Computed values

Fe14GaV [Cmmm] was studied in DFT-r2SCAN, where its resistivity times mean free path along worst axis equals 17.9 ×10⁻¹⁶ Ω m² and its spin polarisation of current equals 53 %. Within DFT-HSE06, ordered InTe0.5Se0.5 [P-6m2] is found to have a theoretical least direct gap of 0.70 eV, a theoretical band gap with spin-orbit coupling of 0.58 eV and a theoretical least direct gap with spin-orbit coupling of 0.58 eV. As4HfNiPd3Ti2 [Pm] was studied in DFT-r2SCAN, where its nearest neighbours (Ni–As) equals 2.39 Å, its nearest neighbours (Pd–As) equals 2.42 Å, its nearest neighbours (Ti–As) equals 2.55 Å and its nearest neighbours (Hf–As) equals 2.67 Å. ordered HfPdCuIn0.5Ga0.5 [P-4m2] was studied in DFT-r2SCAN, where its mean Bader charge (Hf) equals 1.64 e, its mean Bader charge (Pd) equals -1.20 e, its mean Bader charge (Cu) equals -0.51 e, its mean Bader charge (In) equals 0.08 e and its mean Bader charge (Ga) equals 0.06 e.